[r²SCAN+rVV10 with HSE06 band edges] Pm-3m scandium fluoride (110)/P-3m1 hafnium disulfide (0001) heterojunction: valence band offset of ScF3 with respect to HfS2 = -5.51 eV, conduction band offset of ScF3 with respect to HfS2 = 1.44 eV
[r2SCAN] BaZn3(BO3)2F2 (P-3), neutral O vacancy, O-rich: defect formation energy = 5.58 eV
[SevenNet-l3i5 (machine-learned potential)] MoMn3Ge2C2 (P3m1, no. 156): C44 = 56.42 GPa, ν (Hill average) = 0.378, speed of sound (longitudinal, polycrystalline) = 5.445 km s⁻¹, isotropic aggregate V_S = 2.413 km s⁻¹, θ_D^el = 357.7 K
[r2SCAN] B1 tantalum carbide: mean on-site interatomic force constant (IFC) for Ta = 226 N/m, mean on-site interatomic force constant (IFC) for C = 261 N/m
[r²SCAN+rVV10] amorphous Hf46Al25Zr17Si12 oxide (remark: a learned potential made the glass): c_v (harmonic, 100 K) = 0.141 J/g·K, c_v (harmonic, 150 K) = 0.219 J/g·K, c_v (harmonic, 200 K) = 0.283 J/g·K, c_v (harmonic, 250 K) = 0.333 J/g·K, c_v (harmonic, 300 K) = 0.370 J/g·K, c_v (harmonic, 400 K) = 0.421 J/g·K
[HSE06] In4Sb (P-3m1, no. 164) (remark: doubtful: it includes the strain energy of another functional's geometry): formation energy = 0.06 eV/atom
[r2SCAN] TaIrGa (P-62m, no. 189): magnitude of e²qQ/h at the Ga site = 25.0 MHz, highest NQR transition frequency for Ga = 12.7 MHz
[PBEsol] C8H9NTe (P-1) (remark: doubtful): m_h* (harmonic average over directions) = 4.540 mₑ
[r2SCAN] Sc12Cu5Bi (Immm, no. 71): total spin moment M_spin with spin–orbit coupling (SOC) = 1.07 μB per formula unit
[r²SCAN+rVV10] lithium tellurite (Li2TeO3) (C2/c, no. 15), T = 600 K: phonon frequency at which cumulative κ_lat reaches 50% of the total = 60 cm-1, phonon frequency at which cumulative κ_lat reaches 90% of the total = 275 cm-1
[r²SCAN+U shifted to the HSE06 gap] gadolinium chromate(V) (GdCrO4) (I4_122, no. 98): long-wavelength refractive index = 2.18, ε_inf = 4.74, RI at 589 nm = 2.56, zero-frequency electronic birefringence Δn(0) = 0.165, Δn at 589 nm = 0.145, direct-transition absorption onset at α = 1 × 10⁴ cm⁻¹ = 2.31 eV
[r²SCAN+rVV10] TlSbF6 (R-3), (11-20) surface: surface energy = 0.21 J/m2
[r2SCAN] Cs2NaCo(CN)6 (P21/c), (10-1) surface, ending in N over N, C and C: filled surface-state level above E_v = 0.31 eV, isotropic part of the surface stress tensor (positive for tension) = 0.0 N/m
[r²SCAN with HSE06 band edges] chernovite (yttrium arsenate), As_i center: number of unpaired electrons in the +5 charge state = 0.00, number of unpaired electrons in the +3 charge state = 0.00, number of unpaired electrons in the +2 charge state = 1, number of unpaired electrons in the +1 charge state = 0.00, number of unpaired electrons in the 0 charge state = 1, number of unpaired electrons in the -1 charge state = 0.00
[r²SCAN+rVV10] ScZrSb2 (I4_1/amd, no. 141): real part of the relative permittivity at 633 nm = 8.0, imaginary part of the dielectric function at 633 nm = 13
[r2SCAN] NbMnB4 (P6/mmm): V/N = 8.6 Å³ per atom